r2SCAN gives Ag4PdCu (space group C2/m, #12) a ⟨dNN⟩ (Pd site, 12-fold coordination) of 2.822 Å.